Simulation summary

r2SCAN+D3(BJ) predicts that CuScW2O8 (space group C2/c) has a unit cell volume of 540.1 Å³ and a number of atoms in the cell of 48. r2SCAN+rVV10 gives RbTlAgI3 (space group P2_1/m) a unit cell volume (12 atoms) of 506.6 Å³ and a volume per atom of 42.22 Å³. r2SCAN gives ZrTiW2Si2 (space group P4mm) a unit cell volume of 98.66 Å³ and a number of formula units Z of 1. PBEsol gives BeHg2ZnSeTe3 (space group Pm) a unit cell volume (8 atoms) of 223.3 Å³. r2SCAN+D3 gives pyrite-type OsTe2 a unit cell volume (Z = 4) of 263.5 Å³ and a volume per atom of 21.96 Å³. r2SCAN gives KBa2GdS4 (space group I-42m) a unit cell volume of 458.1 Å³, a number of atoms in the cell of 16 and a volume per atom of 28.63 Å³. PBEsol gives Mg2Ge2P3Sb (space group C2) a unit cell volume of 381.9 Å³ and a number of formula units Z of 2. PBEsol gives Sr5CaAg4In2 (space group C2/m) a unit cell volume of 689.6 Å³, a number of atoms in the cell of 24 and a volume per atom of 28.73 Å³. r2SCAN+rVV10 gives Li3LaPo3 (space group R-3) a unit cell volume (hexagonal axes) of 1321 Å³ and a number of atoms in the cell of 42. PBEsol predicts that Ga2Al2NSb3 (space group C2) has a unit cell volume (Z = 2) of 366.3 Å³. r2SCAN+rVV10 predicts that Tl2HfS3 (space group P21/m) has a unit cell volume of 301.0 Å³ and a number of formula units Z of 2. r2SCAN+rVV10 gives Na2MgSnTe4 (space group I-42m) a unit cell volume of 595.0 Å³ and a number of atoms in the cell of 16. r2SCAN gives Li3Sc3HfS8 (space group R-3m) a unit cell volume (hexagonal axes, 45 atoms) of 863.1 Å³. PBEsol gives SnGe6Se2S3Te2 (space group Imm2) a unit cell volume of 645.8 Å³ and a number of atoms in the cell of 28. r2SCAN predicts that CsPbI3 (space group P4/mbm) has a unit cell volume of 495.1 Å³ and a number of formula units Z of 2. r2SCAN predicts that AlSiP3 (space group Pnma) has a unit cell volume of 355.8 Å³ and a number of atoms in the cell of 20.